DFT results

[r²SCAN] Sn2Nb3TiB2 in P3m1, #156: avg. Im ε_inter for λ from 800 to 2500 nm = 27
[r2SCAN+D3(BJ)+SOC] PtSn2NbS8 in P2/m, #10: density of states N(E) averaged over approximately EF ± 0.4 eV = 0.276 states/eV per atom
[r2SCAN+rVV10 shifted to the HSE06 gap] CmI3 in R-3, #148: refractive index in the long-wavelength limit = 2.04, electronic part of the relative permittivity (εel) = 4.18, refractive index n (λ = 589 nm) = 2.11, Δn(λ → ∞) = 0.032, refractive-index anisotropy at 589 nm = 0.041, reciprocal dispersive power = 21
[r²SCAN] Ni2Fe2W in C2/m, #12: ε2 at 0.5 eV excluding the intraband (Drude) term = 62, ε2 at 0.75 eV excluding the intraband (Drude) term = 55, ε2 at 1 eV excluding the intraband (Drude) term = 52, ε2 at 1.25 eV excluding the intraband (Drude) term = 50, ε2 at 1.5 eV excluding the intraband (Drude) term = 39, ε2 at 2 eV excluding the intraband (Drude) term = 29
[r²SCAN] In2CuSi2N5 in C2, #5: magnetic moment = 0.00 μB/atom
[r²SCAN] TiCoRbS3 in P2_1/m, #11: electron effective mass along the b axis = 0.56 mₑ, effective electron mass at 11° to the [101] direction = 1.8 mₑ, effective electron mass at 6° to the [10−1] direction = 9.4 mₑ
[HSE06] Ba6Te3SeS2 in C2/m, #12, N(S): transition level ε(0/-) measured from the VBM = 1.41 eV, transition level ε(0/-) measured down from the CBM = 0.94 eV
[r2SCAN+rVV10] C11H9Br3Cu2N2O2 in P-1: first-neighbor distance r(H–O) = 0.98 Å, first-neighbor distance r(H–C) = 1.08 Å, first-neighbor distance r(N–C) = 1.34 Å, first-neighbor distance r(C–O) = 1.40 Å, first-neighbor distance r(Cu–O) = 1.94 Å, first-neighbor distance r(Cu–Br) = 2.35 Å
[r²SCAN] Zn2Zr5Sb in I4/mcm, #140: average volume per atom = 21.0 Å3/atom
[r2SCAN+rVV10] ULa2Tl3S6 in C2/m, #12: me* = 1.60 mₑ
[r2SCAN + SOC] Ga2MgGeN4 in I-42m, #121, free carriers (electrons): Seebeck coefficient (1e+18 cm⁻³ doping, 300 K) = -294 μV K⁻¹, Seebeck coefficient (1e+19 cm⁻³ doping, 300 K) = -121 μV K⁻¹, Seebeck coefficient (1e+20 cm⁻³ doping, 300 K) = -32 μV K⁻¹
[r²SCAN] Ir5V in Cmmm, #65: ρλ figure of merit along the worst transport axis = 14.0 ×10⁻¹⁶ Ω m²
[HSE06] zinc blende ZnSe in F-43m, #216: theoretical smallest valence-to-conduction band separation at the same k-point = 2.42 eV, theoretical electronic band gap Eg with SOC included = 2.28 eV [experiment: band gap 2.8 eV (bulk), band gap 2.7 eV (bulk)]
[WC] Al4In2N3As3 in P3m1, #156, shear strain of +1.5% between the [0001] and [1-100] directions: density of states N(E) averaged over approximately EF ± 0.4 eV = 0.095 states/eV per atom
[r2SCAN+rVV10] amorphous Sb5Se95 (at.%) (remark: a learned potential made the glass; its conductivities tend to be high): κ_min (Cahill-Pohl, 300 K) = 0.22 W m⁻¹ K⁻¹, glass-limit thermal conductivity from Cahill's formula for T ≫ ΘD = 0.22 W m⁻¹ K⁻¹, longitudinal sound speed cL = 1.96 km s⁻¹, shear-wave velocity VS = 1.02 km s⁻¹
[r2SCAN+rVV10] film of ZrN(100) (Fm-3m) on NaLuS2(0001) (R-3m) (remark: this method failed a lab check: work of separation): W_sep = 0.55 J/m^2